First-principles data

When AsBiP2Sb2Sc6 in #12 is calculated with GGA-PBEsol, the unit cell volume is 519.7 Å³ and the number of atoms in the cell is 24.
When Ge2IrMo2 in #127 is calculated with MACE-MPA-0 (machine-learned potential), the unit cell volume (Z = 2) is 152.1 Å³.